Formula & Symmetry & Method & States at the Fermi level [per eV per atom] \\
\hline
YSc6Hf2 & P-6m2 & DFT-r2SCAN & 0.73 \\
Sc6SbP2Se3 & C2/m & DFT-r2SCAN & 0.37 \\
NiRh4CuIn2 & P4/mmm & DFT-r2SCAN & 0.47 \\
LaMgCu & P-62m & DFT-r2SCAN & 0.90 \\
YNiPt & P-62m & DFT-r2SCAN & 0.49 \\
YbAuSi & Imm2 & DFT-r2SCAN & 0.52 \\
La2MgIr3Al4 & P-4m2 & DFT-r2SCAN & 0.74 \\
Hf4Co2In5 & P2/m & DFT-r2SCAN & 0.28 \\
BaZnAl2 & R-3m & DFT-r2SCAN & 0.58 \\
K2CoBr2Cl4 & C2/m & r2SCAN+U+rVV10 & 0.29 \\
Sr2Pd4AgSn3 & P-4m2 & DFT-r2SCAN & 0.46 \\
NaAu2Ga4 & Pnma & DFT-r2SCAN & 0.24 \\
ErAu4 & I4/m & DFT-r2SCAN & 0.28 \\
TiCuAl2 & P4/mmm & DFT-r2SCAN & 0.43 \\
GaRh5S8 & F-43m & DFT-r2SCAN & 0.48 \\
WFe4Pt & F-43m & DFT-r2SCAN & 0.70 \\
Ca2Rh3Bi4 & Fmmm & DFT-r2SCAN & 0.39 \\
FeCu2Al3 & P4/mmm & DFT-r2SCAN & 0.17 \\
Hf3Ga3Al2 & Cmcm & DFT-r2SCAN & 0.31 \\
Ti3Zn4 & R-3 & DFT-r2SCAN & 0.56 \\
Ti4GaC2 & Cmcm & DFT-r2SCAN & 0.50 \\
BiIn4SnS8 & R3m & r2SCAN+rVV10 & 0.17 \\
ScNb2B4 & Immm & DFT-r2SCAN & 0.23 \\
Rh2Ga3 & P-3m1 & DFT-r2SCAN & 0.57 \\
TlCr2Cl6 & P21/m & r2SCAN+U+rVV10 & 0.29 \\
KNiUS3 & Cmcm & DFT-r2SCAN & 0.26 \\
SrCo3Si2 & P6/mmm & DFT-r2SCAN & 0.45 \\
Au4SnSb & F-43m & DFT-r2SCAN & 0.29 \\
Y2AuAl & Amm2 & DFT-r2SCAN & 0.69 \\
Na2GaAs2 & C2/m & DFT-r2SCAN & 0.16 \\
V6CrNi & Cmmm & DFT-r2SCAN & 0.89 \\
Pd6Cu2Ga & Fmmm & DFT-r2SCAN & 0.43 \\